Computed values

[HSE06 hybrid DFT] Cs3Ca2I2Br5 (space group I4/mmm): calculated lowest direct bandgap = 5.36 eV, calculated E_g^SOC = 5.04 eV, calculated min. direct gap (incl. SOC) = 5.04 eV